Computed values

La7FeBr12 (R-3) by r2SCAN+rVV10 -> spacing between the uppermost valence band and the next one of like spin 0.21 eV
CePb2NaTe4 (P2/m) by r2SCAN+rVV10 -> spacing between the uppermost valence band and the next one of like spin 0.19 eV, energy separation between the spin-up and spin-down valence-band maxima 0.16 eV
FeLuRbO3 (Cmcm) by r2SCAN+U -> spacing between the uppermost valence band and the next one of like spin 0.37 eV
MnGeOSe (P21/c) by DFT-r2SCAN -> spacing between the uppermost valence band and the next one of like spin 0.00 eV
PaPb2Cl8 (C2/m) by r2SCAN+rVV10 -> spacing between the uppermost valence band and the next one of like spin 2.53 eV, energy separation between the spin-up and spin-down valence-band maxima 2.54 eV
TcPbTl2Br8 (P2/m) by r2SCAN+rVV10 -> spacing between the uppermost valence band and the next one of like spin 0.20 eV
K2MgNp2Se6 (C2/m) by r2SCAN+rVV10 -> spacing between the uppermost valence band and the next one of like spin 0.02 eV
PbCoSe2O8 (C2/m) by r2SCAN+U -> spacing between the uppermost valence band and the next one of like spin 0.09 eV
MgGdCsSe3 (Cmcm) by r2SCAN+rVV10 -> spacing between the uppermost valence band and the next one of like spin 0.00 eV
CaMn2O2(PO4)2 (Fddd) by r2SCAN+U -> spacing between the uppermost valence band and the next one of like spin 0.20 eV
Pu4NpO10 (I4/m) by DFT-r2SCAN -> spacing between the uppermost valence band and the next one of like spin 0.00 eV, energy separation between the spin-up and spin-down valence-band maxima 1.99 eV
Tl4MoF7 (C2/m) by r2SCAN+U -> spacing between the uppermost valence band and the next one of like spin 0.05 eV
PdCoAg2F6 (P-1) by r2SCAN+U -> spacing between the uppermost valence band and the next one of like spin 0.00 eV
CoNa4O4 (P-1) by r2SCAN+U -> spacing between the uppermost valence band and the next one of like spin 0.02 eV
ScCoCsTe3 (Cmcm) by r2SCAN+rVV10 -> spacing between the uppermost valence band and the next one of like spin 0.15 eV